Calculated properties

DFT (r2SCAN) run on Sr₂Ir₂Zn₃Ga (#8) finished: R at λ = 450 nm = 53 %, R at λ = 550 nm = 58 %, R at λ = 633 nm = 57 %, R at λ = 650 nm = 57 %
DFT (r2SCAN) run on Ni3Pt8Be (P-3m1) finished: V/N = 13.9 Å³/atom